Calculated properties

Within r²SCAN, Ag2K3HP4O14 (No. 2) is found to have an energy above the ground-state hull of 2 meV/atom, a cohesion energy of 4.66 eV atom⁻¹ and a calculated density of 3.22 g/cm^3.
Within r²SCAN, MgSb2O10P2 (No. 1) is found to have an energy above the ground-state hull of 125 meV/atom, a cohesion energy of 4.85 eV atom⁻¹, a calculated density of 3.88 g/cm^3 and a formation enthalpy with spin-orbit coupling of -2.049 eV atom⁻¹.
Within r²SCAN+rVV10, C9H16DyNaO9 (No. 2) (remark: 4f levels left out) is found to have an energy above the ground-state hull of 87 meV/atom and a calculated density of 2.26 g/cm^3.
Mg2PbBi2 (P-3m1) was studied in r²SCAN+rVV10, where its energy above the ground-state hull equals 0.0 meV/atom, its cohesion energy equals 2.58 eV atom⁻¹, its calculated density equals 7.28 g/cm^3 and its formation enthalpy with spin-orbit coupling equals -0.168 eV atom⁻¹.
ErAcO3 (Pnma) was studied in r²SCAN (remark: 4f levels left out), where its energy above the ground-state hull equals 0.0 meV/atom and its calculated density equals 9.41 g/cm^3.
Within r²SCAN+rVV10, BaFrAs (No. 62) is found to have an energy above the ground-state hull of 0.0 meV/atom, a calculated density of 5.85 g/cm^3 and a formation enthalpy with spin-orbit coupling of -0.994 eV atom⁻¹.
Within r²SCAN+rVV10, AuK6Cl5 (No. 12) is found to have an energy above the ground-state hull of 30 meV/atom, a cohesion energy of 3.25 eV atom⁻¹, a calculated density of 2.70 g/cm^3 and a formation enthalpy with spin-orbit coupling of -1.910 eV atom⁻¹.
barium indate (No. 121) was studied in r²SCAN, where its energy above the ground-state hull equals 71 meV/atom, its cohesion energy equals 4.81 eV atom⁻¹ and its calculated density equals 6.20 g/cm^3.
Within r²SCAN+rVV10, SrSeO3 (P21/c) is found to have an energy above the ground-state hull of 71 meV/atom, a cohesion energy of 4.68 eV atom⁻¹ and a calculated density of 4.76 g/cm^3.
dipotassium tellurate (No. 70) was studied in r²SCAN, where its energy above the ground-state hull equals 35 meV/atom, its cohesion energy equals 3.71 eV atom⁻¹, its calculated density equals 3.20 g/cm^3 and its formation enthalpy with spin-orbit coupling equals -1.515 eV atom⁻¹.
silicon oxide phosphate (No. 148) was studied in r²SCAN, where its energy above the ground-state hull equals 0.0 meV/atom, its cohesion energy equals 5.79 eV atom⁻¹ and its calculated density equals 2.79 g/cm^3.
Zr3PbO4F6 (No. 225) was studied in r²SCAN, where its energy above the ground-state hull equals 0.0 meV/atom, its cohesion energy equals 6.26 eV atom⁻¹, its calculated density equals 6.67 g/cm^3 and its formation enthalpy with spin-orbit coupling equals -3.626 eV atom⁻¹.
C24H24O2S6 (No. 2) was studied in r²SCAN+rVV10, where its energy above the ground-state hull equals 155 meV/atom, its cohesion energy equals 4.81 eV atom⁻¹ and its calculated density equals 1.52 g/cm^3.
Tl2HgZn2I6 (P-1) was studied in r²SCAN+rVV10, where its energy above the ground-state hull equals 39 meV/atom, its cohesion energy equals 2.19 eV atom⁻¹, its calculated density equals 6.06 g/cm^3 and its formation enthalpy with spin-orbit coupling equals -0.550 eV atom⁻¹.
MnMgF5 (No. 14) was studied in r²SCAN+U, where its energy above the ground-state hull equals 35 meV/atom and its calculated density equals 3.40 g/cm^3.
zinc telluride (No. 186) was studied in r²SCAN+rVV10, where its energy above the ground-state hull equals 0.0 meV/atom, its cohesion energy equals 2.63 eV atom⁻¹, its calculated density equals 5.70 g/cm^3 and its formation enthalpy with spin-orbit coupling equals -0.523 eV atom⁻¹. Experiment gives ZnTe (F-43m) a cohesive energy of 2.4 eV per atom and a formation enthalpy of -28.5 kcal/mol, or -0.618 eV/atom (298 K). Experiment gives ZnTe (zincblende, F-43m) a density of 5.636 g/cm³.
PaNa5S5 (No. 12) was studied in r²SCAN, where its energy above the ground-state hull equals 11 meV/atom, its cohesion energy equals 3.98 eV atom⁻¹, its calculated density equals 3.10 g/cm^3 and its formation enthalpy with spin-orbit coupling equals -1.578 eV atom⁻¹.
Within r²SCAN+U, Pu2NaBr6 (No. 146) is found to have an energy above the ground-state hull of 20 meV/atom and a calculated density of 5.02 g/cm^3.
C16H14Cl2CuN4S2 (No. 14) was studied in r²SCAN+rVV10, where its energy above the ground-state hull equals 266 meV/atom, its cohesion energy equals 4.87 eV atom⁻¹ and its calculated density equals 1.77 g/cm^3.
Within r²SCAN, Cs2CuSe2O8 (No. 2) is found to have an energy above the ground-state hull of 0.0 meV/atom, a cohesion energy of 3.72 eV atom⁻¹ and a calculated density of 3.71 g/cm^3.
GdZnSbO (P4/nmm) was studied in r²SCAN, where its energy above the ground-state hull equals 0.0 meV/atom, its cohesion energy equals 4.56 eV atom⁻¹, its calculated density equals 7.53 g/cm^3 and its formation enthalpy with spin-orbit coupling equals -1.837 eV atom⁻¹.
ScSi4B18C (No. 12) was studied in r²SCAN, where its energy above the ground-state hull equals 0.0 meV/atom, its cohesion energy equals 6.11 eV atom⁻¹ and its calculated density equals 2.63 g/cm^3.
Within r²SCAN+rVV10, C11H6As2Fe3O9 (No. 36) is found to have an energy above the ground-state hull of 315 meV/atom, a cohesion energy of 5.21 eV atom⁻¹ and a calculated density of 2.41 g/cm^3.
Within r²SCAN, lanthanum fluoride sulfide (No. 194) is found to have an energy above the ground-state hull of 107 meV/atom, a cohesion energy of 5.94 eV atom⁻¹ and a calculated density of 4.47 g/cm^3. Experiment gives LaSF (tetragonal PbFCl type, P4/nmm) a density of 5.54 g/cm³ (X-ray density).